Calculated properties

PdGaCrO₆ in P4₂nm, at 300 K | r²SCAN | lattice thermal conductivity along the a axis: 15 W/(m K) | lattice thermal conductivity κ_l in the b direction: 15 W/(m K) | κ_lat (c axis): 21 W/(m K)
CrAsSe in P213, at 300 K | r²SCAN | κ_lat: 19 W/(m K) | monoisotopic lattice thermal conductivity: 20 W/(m K) | phonon thermal conductivity κ_ph in grains of size 100 nm: 9.3 W/(m K) | phonon thermal diffusivity: 9.6 mm²/s | volumetric heat capacity at constant volume: 2.01 MJ/(m³ K) | anharmonic linewidth/frequency (heat-capacity-weighted, %): 0.33
strontium thiogallate (SrGa₂S₄) in I422, at 600 K | r²SCAN | lattice thermal conductivity along the a axis: 0.95 W/(m K) | lattice thermal conductivity κ_l in the b direction: 0.95 W/(m K) | κ_lat (c axis): 3.4 W/(m K)
dibarium silicide (Ba₂Si) in Pnma, at 600 K | r²SCAN | κ_lat: 0.56 W/(m K) | monoisotopic lattice thermal conductivity: 0.57 W/(m K) | phonon thermal conductivity κ_ph in grains of size 100 nm: 0.50 W/(m K) | phonon thermal diffusivity: 0.53 mm²/s | volumetric heat capacity at constant volume: 1.07 MJ/(m³ K) | anharmonic linewidth/frequency (heat-capacity-weighted, %): 5.9
LaPdSbO₆ in P312, at 600 K | r²SCAN | lattice thermal conductivity along the a axis: 4.9 W/(m K) | lattice thermal conductivity κ_l in the b direction: 4.9 W/(m K) | κ_lat (c axis): 3.5 W/(m K)
CrWO₄ in Cmmm, at 600 K | r²SCAN+U | κ_lat: 17 W/(m K) | monoisotopic lattice thermal conductivity: 17 W/(m K) | phonon thermal conductivity κ_ph in grains of size 100 nm: 11 W/(m K) | phonon thermal diffusivity: 4.8 mm²/s | volumetric heat capacity at constant volume: 3.53 MJ/(m³ K) | anharmonic linewidth/frequency (heat-capacity-weighted, %): 2.2
Zn₂HfO₄ in C2/m, at 300 K | r²SCAN | lattice thermal conductivity along the a axis: 8.4 W/(m K) | lattice thermal conductivity κ_l in the b direction: 17 W/(m K) | κ_lat (c axis): 12 W/(m K)
MgMn(SeO₄)₂ in I4̄m2, at 300 K | r²SCAN+U | lattice thermal conductivity along the a axis: 2.1 W/(m K) | lattice thermal conductivity κ_l in the b direction: 2.1 W/(m K) | κ_lat (c axis): 1.9 W/(m K)